Simulation summary

AcIr2Ga4 [Pnma]; DFT (r2SCAN); total magnetic moment 0.00 μB per formula unit